TiMnSb (space group P4/nmm, #129) / PBEsol+DMFT / Sommerfeld parameter γ 5.268 mJ/(mol K²)
Pd₂PtSb (space group F4̄3m, #216) / r2SCAN / E_above_hull 78 meV atom⁻¹ / crystal binding energy relative to isolated atoms 4.40 eV/atom / DOS at EF 0.50 per eV per atom / band value of the electronic specific heat coefficient 4.72 mJ/(mol K²) / ρ_calc 13.4 g/cm³ / heat of formation with spin-orbit effects included -0.273 eV/atom